Calculated properties

| Compound | Symmetry | Theory | Result |
|---|---|---|---|
| BaSrPt₄Sn₂ | #187 | r2SCAN meta-GGA | Vzz(Ba) -16.2 ×10²¹ V/m²; asymmetry parameter of the electric field gradient at Ba 0.00; size of the Ba NMR quadrupolar coupling CQ 92.3 MHz; max. NQR freq. (Ba) 46.1 MHz; Vzz(Sr) -7.13 ×10²¹ V/m²; asymmetry parameter of the electric field gradient at Sr 0.00 |
| Sc₂Ru₅ZnB₂ | #127 | r2SCAN meta-GGA | Vzz(Sc) 2.44 ×10²¹ V/m²; asymmetry parameter of the electric field gradient at Sc 0.87; size of the Sc NMR quadrupolar coupling CQ 13.0 MHz; max. NQR freq. (Sc) 2.55 MHz; Vzz(Zn) 0.64 ×10²¹ V/m²; asymmetry parameter of the electric field gradient at Zn 0.00 |
| Y₂Mn₃Al | #166 | r2SCAN meta-GGA | Vzz(Y) -4.10 ×10²¹ V/m²; asymmetry parameter of the electric field gradient at Y 0.57; Vzz(Mn) -2.02 ×10²¹ V/m²; asymmetry parameter of the electric field gradient at Mn 0.71; size of the Mn NMR quadrupolar coupling CQ 16.1 MHz; max. NQR freq. (Mn) 4.47 MHz |
| PaSc₂Co₂ | #71 | r2SCAN meta-GGA | Vzz(Sc) -1.70 ×10²¹ V/m²; asymmetry parameter of the electric field gradient at Sc 0.11; size of the Sc NMR quadrupolar coupling CQ 9.07 MHz; max. NQR freq. (Sc) 1.94 MHz; Vzz(Co) 4.60 ×10²¹ V/m²; asymmetry parameter of the electric field gradient at Co 0.97 |
| Sc₆InGa₅ | #71 | r2SCAN meta-GGA | Vzz(In) -0.83 ×10²¹ V/m²; asymmetry parameter of the electric field gradient at In 0.69; size of the In NMR quadrupolar coupling CQ 15.5 MHz; max. NQR freq. (In) 2.49 MHz |
| SrYNi₂P₂ | #194 | r2SCAN meta-GGA | Vzz(Ni) 4.36 ×10²¹ V/m²; asymmetry parameter of the electric field gradient at Ni 0.00; size of the Ni NMR quadrupolar coupling CQ 17.1 MHz; max. NQR freq. (Ni) 8.54 MHz; Vzz(P) -0.58 ×10²¹ V/m²; asymmetry parameter of the electric field gradient at P 0.00 |
| BaPtZn₄ | #51 | r2SCAN meta-GGA | Vzz(Ba) -6.74 ×10²¹ V/m²; asymmetry parameter of the electric field gradient at Ba 0.31; size of the Ba NMR quadrupolar coupling CQ 38.4 MHz; max. NQR freq. (Ba) 19.5 MHz |
| EuAg₂GeSe₄ | #23 | r2SCAN+rVV10 | Vzz(Ag) -10.4 ×10²¹ V/m²; asymmetry parameter of the electric field gradient at Ag 1; Vzz(Eu) -5.70 ×10²¹ V/m²; asymmetry parameter of the electric field gradient at Eu 0.08; size of the Eu NMR quadrupolar coupling CQ 124 MHz; max. NQR freq. (Eu) 37.3 MHz |